r2SCAN+rVV10 predicts that C12H5Cl2F4Hg2NO2 [P21, monoclinic] has a Bader partial charge averaged over F sites of -0.68 e.

r²SCAN gives HfTiNb3 [Cmcm, orthorhombic] a Bader partial charge averaged over Hf sites of 0.56 e, a Bader partial charge averaged over Ti sites of 0.79 e and a Bader partial charge averaged over Nb sites of -0.45 e.

r2SCAN+rVV10 gives Ag2InBi2 [P21/m] a Bader partial charge averaged over Ag sites of -0.21 e, a Bader partial charge averaged over In sites of 0.39 e and a Bader partial charge averaged over Bi sites of 0.01 e.

r²SCAN gives CaZnF4 [I41/a] a Bader partial charge averaged over Ca sites of 1.70 e, a Bader partial charge averaged over Zn sites of 1.50 e and a Bader partial charge averaged over F sites of -0.80 e.

r²SCAN gives CeAu2Si2 [I4/mmm, tetragonal] a Bader partial charge averaged over Ce sites of 1.59 e, a Bader partial charge averaged over Au sites of -0.89 e and a Bader partial charge averaged over Si sites of 0.09 e.

r2SCAN+U gives FeSc2TiO6 [P1, triclinic] a Bader partial charge averaged over Fe sites of 1.47 e, a Bader partial charge averaged over Sc sites of 2.10 e, a Bader partial charge averaged over Ti sites of 2.36 e and a Bader partial charge averaged over O sites of -1.34 e.

r2SCAN+rVV10 gives Sb4O5F2 [P21, monoclinic] a Bader partial charge averaged over Sb sites of 2.01 e, a Bader partial charge averaged over O sites of -1.29 e and a Bader partial charge averaged over F sites of -0.79 e.

r²SCAN predicts that Mg4PdAu5 [C2/m, monoclinic] has a Bader partial charge averaged over Mg sites of 1.62 e, a Bader partial charge averaged over Pd sites of -0.80 e and a Bader partial charge averaged over Au sites of -1.14 e.

r2SCAN+U+rVV10 gives RbSrFe2Br8 [P1, triclinic] a Bader partial charge averaged over Rb sites of 0.87 e, a Bader partial charge averaged over Sr sites of 1.61 e, a Bader partial charge averaged over Fe sites of 1.31 e and a Bader partial charge averaged over Br sites of -0.64 e.

r2SCAN+U predicts that Bi2V3(PO4)6 [P1, triclinic] has a Bader partial charge averaged over Bi sites of 2.13 e, a Bader partial charge averaged over V sites of 2.31 e, a Bader partial charge averaged over P sites of 3.89 e and a Bader partial charge averaged over O sites of -1.44 e.

r²SCAN predicts that CrFe2Rh9 [P4/mmm] has a Bader partial charge averaged over Cr sites of 1.04 e, a Bader partial charge averaged over Fe sites of 0.78 e and a Bader partial charge averaged over Rh sites of -0.29 e.

r2SCAN+rVV10 predicts that AgBiSnTe3 [P21/m, monoclinic] has a Bader partial charge averaged over Ag sites of 0.09 e, a Bader partial charge averaged over Bi sites of 0.78 e, a Bader partial charge averaged over Sn sites of 0.74 e and a Bader partial charge averaged over Te sites of -0.54 e.